crystal; symmetry; theory; remark; result
Ba2PbNbO6; P4/mmm; MACE-MPA-0 (machine-learned potential); -; "volume of the unit cell (Z = 1) 163.2 Å³; volume per atom 16.32 Å³"
Cl6FeIn2Pb; R-3, #148; GGA-PBEsol; -; "cell volume V (hexagonal axes) 808.8 Å³; number of formula units Z 3"
Co2Pd3Pt3; Fmmm, #69; EAM (force field); -; volume of the conventional unit cell (Z = 4) 443.2 Å³
TiC (titanium carbide); P63/mmc, #194; GGA-PBE; -; "cell volume V 48.53 Å³; number of formula units Z 2; volume per atom 12.13 Å³"
O6Ta2Ti; C2/m, #12; r²SCAN; -; "conventional cell volume (36 atoms) 410.4 Å³; volume per atom 11.40 Å³"
HfO8TiZr2; Imm2, #44; r²SCAN; -; "unit cell volume 291.4 Å³; number of formula units Z 2; volume per atom 12.14 Å³"
Ba2LiO6Ru; Fm-3m, #225; GGA-PBEsol; -; "cell volume V (40 atoms) 508.4 Å³; volume per atom 12.71 Å³"
Li3Mo2Al5; P4/mmm; GGA-PBE; -; unit cell volume (Z = 1) 152.8 Å³
Hg7MnS8Se8Zn8; R3m, #160; r2SCAN+rVV10; -; "unit-cell volume (hexagonal axes) 2271 Å³; number of atoms in the cell 96; volume per atom 23.66 Å³"
As3PPb2Zn2; C2, #5; r²SCAN; -; "unit-cell volume 414.7 Å³; number of formula units Z 2; volume per atom 25.92 Å³"
NiO9Ru2Sr3; Cmcm, #63; PBE+U; -; unit cell volume (Z = 4) 763.8 Å³
AsGa7P3Sb3; R3m, #160; r²SCAN; -; volume of the unit cell (hexagonal axes, 42 atoms) 1015 Å³
C3GePb2; P3m1, #156; rev-vdW-DF2; -; "unit cell volume 99.20 Å³; number of atoms in the cell 6; volume per atom 16.53 Å³"
Br8O2P2; P-1, #2; r2SCAN+D4; -; volume of the conventional unit cell (12 atoms) 386.3 Å³
KO2Rh; R-3m, #166; GGA-PBE; -; unit-cell volume (hexagonal axes, Z = 3) 155.6 Å³
Ti2NbSb; Ama2; GGA-PBEsol; -; unit-cell volume (16 atoms) 277.9 Å³
tetragonal bismuth oxyiodide; -; PET-MAD-S 1.6+D3(BJ) (machine-learned potential); -; "unit cell volume (Z = 2) 144.4 Å³; volume per atom 24.07 Å³"
Co2Ni; P-3m1, #164; GGA-PBEsol; -; "cell volume V 31.08 Å³; number of formula units Z 1"
HfSSe; P-3m1; rVV10; -; unit cell volume (Z = 2) 145.4 Å³
Ir3Nb; P63/mmc, #194; r²SCAN; -; conventional cell volume (Z = 2) 118.6 Å³
NbSe3; P21/m; BLYP; it relaxed far from the starting structure; "unit-cell volume 1049 Å³; number of atoms in the cell 24; volume per atom 43.69 Å³"
BrCa2P; R-3m, #166; GGA-PBEsol; -; "unit-cell volume (hexagonal axes) 314.6 Å³; number of atoms in the cell 12"
La4Be2Al2O11; C2; r²SCAN; -; "conventional cell volume 429.8 Å³; number of atoms in the cell 38"
Cu2MgY2; P4/mbm, #127; r²SCAN; -; volume of the unit cell (Z = 2) 215.8 Å³
GeK2MgO4; Pca21, #29; HSE06; -; "unit cell volume (Z = 8) 996.5 Å³; volume per atom 15.57 Å³"
Al2As3B4N3; Amm2, #38; r2SCAN+D3(BJ); -; "unit cell volume (Z = 2) 347.0 Å³; volume per atom 14.46 Å³"
zinc-blende mercury selenide; F-43m, #216; SevenNet-0+D3(BJ) (machine-learned potential); -; "volume of the unit cell 236.7 Å³; number of atoms in the cell 8"
HfSi2V; R-3m, #166; PET-OMat-S (machine-learned potential); -; "cell volume (hexagonal axes) 188.8 Å³; number of atoms in the cell 12"
Ir20Y23; P-3m1, #164; r²SCAN; -; "cell volume V 906.9 Å³; number of atoms in the cell 43; volume per atom 21.09 Å³"
Na3As (sodium arsenide); P63cm, #185; r2SCAN+rVV10; -; "cell volume 585.4 Å³; number of atoms in the cell 24; volume per atom 24.39 Å³"
Pt5SSc; P4/mmm, #123; LDA; -; "cell volume V 106.5 Å³; number of formula units Z 1; volume per atom 15.22 Å³"
B6P5N; P31m; GGA-PBE; -; "volume of the unit cell 128.1 Å³; number of atoms in the cell 12"